Task: estimate the DFT-r2SCAN result for Pd6AgAu5 (space group Cmmm).
Answer: PDOS(E$_{F}$) of palladium 4d orbitals per eV per atom of Pd 0.71, PDOS(E$_{F}$) of silver 4d orbitals per eV per atom of Ag 0.12 and PDOS(E$_{F}$) of gold 5d orbitals per eV per atom of Au 0.34

Task: estimate the DFT-r2SCAN result for orthorhombic AlHfMo (space group No. 74).
Answer: PDOS(E$_{F}$) of hafnium 5d orbitals per eV per atom of Hf 0.97, PDOS(E$_{F}$) of molybdenum 4d orbitals per eV per atom of Mo 0.81 and PDOS(E$_{F}$) of aluminum 3p orbitals per eV per atom of Al 0.15

Q: What does DFT-r2SCAN give for Pa2Ru6P (space group Fm-3m)?
A: The PDOS(E$_{F}$) of protactinium 6d orbitals per eV per atom of Pa is 0.17, the PDOS(E$_{F}$) of protactinium 5f orbitals per eV per atom of Pa is 0.30, the PDOS(E$_{F}$) of ruthenium 4d orbitals per eV per atom of Ru is 0.48 and the PDOS(E$_{F}$) of phosphorus 3p orbitals per eV per atom of P is 0.11.

Q: What does DFT-r2SCAN give for tetragonal Bi$_{4}$Pd$_{15}$Y (space group No. 123)?
A: The PDOS(E$_{F}$) of yttrium 4d orbitals per eV per atom of Y is 0.25, the PDOS(E$_{F}$) of palladium 4d orbitals per eV per atom of Pd is 0.42, the PDOS(E$_{F}$) of bismuth 6s orbitals per eV per atom of Bi is 0.047 and the PDOS(E$_{F}$) of bismuth 6p orbitals per eV per atom of Bi is 0.85.

Q: What does DFT-r2SCAN give for orthorhombic Ga$_{2}$Si$_{2}$Ti$_{5}$ (space group No. 64)?
A: The PDOS(E$_{F}$) of titanium 3d orbitals per eV per atom of Ti is 1.08, the PDOS(E$_{F}$) of gallium 4s orbitals per eV per atom of Ga is 0.024, the PDOS(E$_{F}$) of gallium 4p orbitals per eV per atom of Ga is 0.21 and the PDOS(E$_{F}$) of silicon 3p orbitals per eV per atom of Si is 0.061.

Task: estimate the DFT-r2SCAN result for monoclinic CaPt$_{2}$SbSn (space group No. 11).
Answer: PDOS(E$_{F}$) of calcium 3d orbitals per eV per atom of Ca 0.29, PDOS(E$_{F}$) of platinum 5d orbitals per eV per atom of Pt 0.27, PDOS(E$_{F}$) of tin 5s orbitals per eV per atom of Sn 0.051, PDOS(E$_{F}$) of tin 5p orbitals per eV per atom of Sn 0.31, PDOS(E$_{F}$) of antimony 5s orbitals per eV per atom of Sb 0.045 and PDOS(E$_{F}$) of antimony 5p orbitals per eV per atom of Sb 0.46

Q: What does DFT-r2SCAN give for tetragonal Au$_{4}$Nb$_{5}$Si$_{4}$ (space group No. 87)?
A: The PDOS(E$_{F}$) of niobium 4d orbitals per eV per atom of Nb is 0.79, the PDOS(E$_{F}$) of gold 5d orbitals per eV per atom of Au is 0.11 and the PDOS(E$_{F}$) of silicon 3p orbitals per eV per atom of Si is 0.12.

Q: What does r2SCAN+rVV10 give for tetragonal BiIn$_{3}$Te$_{2}$ (space group No. 139)?
A: The PDOS(E$_{F}$) of bismuth 6s orbitals per eV per atom of Bi is 0.017, the PDOS(E$_{F}$) of bismuth 6p orbitals per eV per atom of Bi is 0.42, the PDOS(E$_{F}$) of indium 5s orbitals per eV per atom of In is 0.19, the PDOS(E$_{F}$) of indium 5p orbitals per eV per atom of In is 0.16, the PDOS(E$_{F}$) of tellurium 5s orbitals per eV per atom of Te is 0.019 and the PDOS(E$_{F}$) of tellurium 5p orbitals per eV per atom of Te is 0.22.